## Ge7O16Po (100) surface (P2)
r²SCAN results
remark: perhaps lowered by a distortion
surface energy per unit area: 1.1 J m-2

## chalcopyrite InGaP2 (I-42d), P on Ga's site
r2SCAN with HSE06 band edges results
(2+/+) CTL above the VBM: 1.05 eV
(2+/+) CTL below the CBM: 0.91 eV
(+/0) CTL above the VBM: 1.11 eV
(+/0) CTL below the CBM: 0.85 eV
(0/-) CTL above the VBM: 1.92 eV
(0/-) CTL below the CBM: 0.05 eV

## AgPd2Ta (P4/mmm)
r²SCAN results
ΔE_f: -0.2 eV/atom

## Sr2Au4In2Ga (I4/mmm)
r²SCAN results
principal component of the electric field gradient at the indium site: 3.03 ×10²¹ V/m²
In quadrupolar asymmetry parameter η_Q: 0.00
magnitude of C_Q(In): 56.5 MHz
highest NQR transition frequency for In: 9.42 MHz
principal component of the electric field gradient at the gallium site: 8.23 ×10²¹ V/m²
Ga quadrupolar asymmetry parameter η_Q: 0.00

## iron phosphorus trisulfide (P-1)
r2SCAN+rVV10 results
ΔE_hull: 9 meV/atom
cohesive energy (E_coh): 3.96 eV/atom
mass per unit volume: 3.16 g/cm3
observed: FePS3 (C2/m): density 3.1 g/cm³ (X-ray density, X-ray diffraction)

## Na2Fe(SO4)2·2H2O (P21/c)
r2SCAN+U and HSE06 results
frequency of the strongest IR mode: 3345 cm⁻¹
intensity of the strongest IR band: 4132 km/mol
total infrared absorption intensity: 15687 km/mol
highest infrared-active longitudinal optical mode frequency: 3427 cm⁻¹

## β-mercury sulfide
HSE06+D3 results
ΔE_f: -0.2 eV/atom
observed: formation enthalpy -53.6 kJ/mol (metacinnabar, 298 K)

## CaZn2 (Imma)
r²SCAN results
ΔE_f: -0.3 eV/atom
observed: formation enthalpy -22.5 kcal/mol (298 K)

## AuPt3Si4Y2 (P-4m2)
r²SCAN results
principal component of the electric field gradient at the yttrium site: 2.22 ×10²¹ V/m²
Y quadrupolar asymmetry parameter η_Q: 0.43

## beta-cobalt (111) surface, 18.0 Å thick
DFT-LDA results
net magnetization: 1.6 Bohr magnetons per atom

## Mn2Ni7Y3 (R-3m)
r²SCAN results
V/N: 15 Å^3/atom

## Ru(0001) on B-ended TaB2(0001)
r2SCAN+rVV10 results
remark: this method failed its lab check
interfacial cleavage energy: 4.78 J m-2
metal–substrate work of adhesion W_a (not exceeding 2σ_metal): 4.78 J m-2
equilibrium wetting angle θ_eq: 62 deg